{"formula": "RbMgCl3 (rubidium magnesium chloride)", "sg": "P63/mmc", "xc": "r2SCAN and r2SCAN+rVV10", "optical permittivity ε_opt": 2.66, "phonon contribution to the static permittivity": 4.99, "refractive index": 1.63, "linear birefringence": 0.007, "reflectance in the transparent region below the gap": 0.057, "electronic polarizability [Å³ per formula unit]": 10.7}
{"formula": "Zn4ScCa", "sg": "Pmmm", "case": "-1% (001) biaxial strain", "xc": "r2SCAN", "first-shell Ca bond distance (max.) [Å]": 3.305, "strain along the (001) plane normal [%]": 0.560}
{"formula": "Mn2O3 (manganese(III) oxide)", "sg": "R-3", "xc": "r2SCAN+U", "conduction-band effective mass [m₀]": 4.10}
{"formula": "Ru2CoSb", "sg": "Fm-3m", "case": "+1% (111) biaxial strain", "xc": "optB88-vdW+SOC", "total magnetic moment per atom [μB per atom]": 0.59}
{"formula": "Al11Zr4Ge", "sg": "Pmmm", "xc": "r2SCAN", "a-axis resistivity at 300 K [μΩ-cm]": 14, "ρ_b(300 K) [μΩ-cm]": 15, "resistivity ρ_c at T = 300 K [μΩ-cm]": 34}
{"formula": "CrAs2", "sg": "Pnnm", "xc": "N12-SX", "remark": "not the ground state", "total magnetic moment per atom [μB per atom]": 0.67}
{"formula": "Zr2Pr2O5S2", "sg": "I4/mmm", "xc": "r2SCAN", "total magnetic moment per atom [μB per atom]": 0.36}
{"formula": "Cu4P3Se4", "sg": "P-1", "case": "(100) surface, ending in Cu over P", "xc": "r2SCAN", "perpendicular relaxation of the outermost copper atoms away from the slab's central plane [Å]": -1.01}
{"formula": "TeO2 (tellurium dioxide)", "sg": "P-1", "measured": "TeO2 (P41212): static permittivity = 23.4 (single crystal, 298 K)", "xc": "r2SCAN and r2SCAN+rVV10", "static dielectric constant ε_0": 21.8}
{"formula": "Sn2Ge5S7", "sg": "R-3m", "xc": "PBEsol", "cell volume per atom [Å3/atom]": 20.3}
{"formula": "C6H7AuN4", "sg": "P-1", "xc": "r2SCAN+rVV10", "1s-projected electron count per H site in the occupied bands": 0.6, "hydrogen 1s band centre (filled states only, valence band top at zero) [eV]": -6.21}
{"formula": "VTiLa2S6", "sg": "P21/c", "xc": "r2SCAN", "m_h* (11° from c*) [m₀]": 2.1, "effective hole mass at right angles to that direction [m₀]": 4.9}
{"formula": "MnNiRb2Br6", "sg": "Fm-3m", "xc": "r2SCAN+U+rVV10", "conduction-band effective mass [m₀]": 0.90}
{"formula": "SnMgNd2O6", "sg": "P21/c", "xc": "r2SCAN", "electron m* (∥ b) [m₀]": 0.46, "effective electron mass at 6° to the a direction [m₀]": 0.51, "effective mass of electrons at an angle of 6° to the normal of the ab plane [m₀]": 0.56}
{"formula": "Li6TaBiO8", "sg": "Fmm2", "case": "-2% uniaxial strain along [010]", "xc": "M06-HF", "computed VBM–CBM gap [eV]": 10.12}
{"formula": "OsNa6O6", "sg": "R-3", "case": "Os-189 Moessbauer spectrometry", "xc": "r2SCAN", "isomer shift δ at the Os site referred to the iridium-189 source [mm/s]": -0.90}
{"formula": "Mn2Ta3Ti", "sg": "P4/mmm", "xc": "r2SCAN", "real part of the dielectric function at 633 nm": 3.5, "imaginary part of the dielectric constant at a wavelength of 633 nm": 31}
{"formula": "Y3Au2Al3", "sg": "P-62m", "xc": "r2SCAN", "remark": "metallic, and in good metals electrons carry most of the heat", "bulk/shear modulus ratio": 2.84, "longitudinal speed of sound [km/s]": 4.23, "shear wave velocity [km/s]": 2.07, "mean sound speed [km/s]": 2.33, "Debye temperature (Θ_D) [K]": 246, "minimum lattice thermal conductivity κ_min [W m-1 K-1]": 0.59}
{"formula": "PdBiCsF6", "sg": "Cm", "xc": "r2SCAN", "E_hull [meV atom⁻¹]": 69, "E_coh [eV per atom]": 3.65, "ρ_calc [g/cc]": 5.19, "SOC-corrected formation energy [eV per atom]": -2.221}
{"formula": "ScInS2", "sg": "R3m", "xc": "SevenNet-l3i5 (machine-learned potential)", "elastic stiffness c44 [GPa]": 9.36, "Poisson's ratio (Voigt–Reuss–Hill average)": 0.327, "longitudinal sound velocity v_l (polycrystalline) [km/s]": 4.068, "transverse acoustic velocity v_T in polycrystalline form [km/s]": 2.064, "elastic Debye temperature θ_D [K]": 243.4}
{"formula": "UIn2O6", "sg": "P321", "case": "(10-10) slab", "xc": "r2SCAN", "surface formation energy [J m⁻²]": 1.09}
{"formula": "Mn3Fe3P4O16", "sg": "P21", "xc": "r2SCAN+U", "P–O nearest-neighbor distance [Å]": 1.52, "Fe–O nearest-neighbor distance [Å]": 1.99, "Mn–O nearest-neighbor distance [Å]": 2.00}
{"formula": "AuZnF5", "sg": "P-1", "xc": "r2SCAN", "single-crystal elastic constant C45 [GPa]": -19.2, "single-crystal elastic constant C46 [GPa]": -0.9, "single-crystal elastic constant C56 [GPa]": 4.7}
{"formula": "C14H8Se2", "sg": "P21/c", "xc": "r2SCAN+rVV10", "DOS effective mass m_d* of the conduction band [m₀]": 4.6, "effective density of states for electrons at T = 300 K [cm^-3]": 2.5e+20, "E_CB2 − E_CB1 [eV]": 0.00, "hole effective mass m_p* [m₀]": 4.7, "valence-band density-of-states effective mass [m₀]": 5.4, "effective valence band density of states (300 K) [cm^-3]": 3.1e+20}
{"formula": "Pt2NiLa3", "sg": "Pnma", "xc": "r2SCAN", "Ni–Pt nearest-neighbor distance [Å]": 2.58, "La–Ni nearest-neighbor distance [Å]": 2.93, "La–Pt nearest-neighbor distance [Å]": 3.03}
{"formula": "CdNa2Ge2S6", "sg": "Cc", "xc": "r2SCAN", "sulfur 3p band centre (filled states only, valence band top at zero) [eV]": -1.89}
{"formula": "Cd7HgTe8", "sg": "F-43m", "xc": "r2SCAN+rVV10 shifted to the HSE06 gap", "direct absorption coefficient at 589 nm [per μm]": 6.0, "ideal solar cell efficiency for a 0.5 μm thick absorber with direct absorption only [%]": 31.4}
{"formula": "HgCs2OH", "sg": "P21/m", "xc": "r2SCAN+rVV10", "optical reflectivity R at 450 nm [%]": 4, "optical reflectivity R at 550 nm [%]": 19, "optical reflectivity R at 633 nm [%]": 29, "optical reflectivity R at 650 nm [%]": 29}
{"formula": "IrV2Ti2", "sg": "I4/mmm", "xc": "r2SCAN", "V_zz at the Ti nucleus [×10²¹ V/m²]": -1.06, "asymmetry parameter of the electric field gradient at Ti": 0.62, "magnitude of e²qQ/h at the Ti site [MHz]": 6.30, "highest Ti NQR frequency [MHz]": 1.30, "V_zz at the V nucleus [×10²¹ V/m²]": 3.24, "asymmetry parameter of the electric field gradient at V": 0.21}
{"formula": "spinel nickel germanate", "case": "3d5/2 core orbital of germanium", "xc": "HSE06", "VBM-referenced binding energy (BE) [eV]": 29.14}
{"formula": "InGa3N4", "sg": "P-4m2", "case": "+0.75% uniaxial strain along [100]", "xc": "PBEsol", "cell volume per atom [Å3/atom]": 12.3}
{"formula": "Fe2AgSrCl8", "sg": "C2/m", "xc": "r2SCAN+U+rVV10", "DOS effective mass m_d* of the conduction band [m₀]": 20, "effective density of states for electrons at T = 300 K [cm^-3]": 2.2e+21, "E(next same-spin CB) − E(lowest CB) [eV]": 0.04, "hole effective mass m_p* [m₀]": 13, "valence-band density-of-states effective mass [m₀]": 10, "effective valence band density of states (300 K) [cm^-3]": 8.2e+20}